Simulation summary

K2ZrF6 (potassium hexafluorozirconate) (P-31m, #162); G0W0+BSE; binding energy of the first direct exciton: 4.072 eV; E_X (lowest bright state): 7.615 eV; refractive index n at 589 nm with electron-hole interaction: 1.415; vs experiment: K2ZrF6 (monoclinic, C2/c): refractive index = 1.465